Simulation summary

Compound; Space group; Case; Theory; Remark; Result
CoLa2Ge2; C2/m; neutral vacant lanthanum site (11-fold site), 30-atom host supercell, chemical potentials taken from the elemental phases; r2SCAN+rVV10; doubtful: it includes the strain energy of another functional's geometry; defect formation enthalpy ΔH_f 4.60 eV
NbAlBa4O8; P21/c; -; DFT-r2SCAN; -; "oxygen 2p occupation number per atom 5.2; occupied O 2p band centre relative to the VBM -1.58 eV"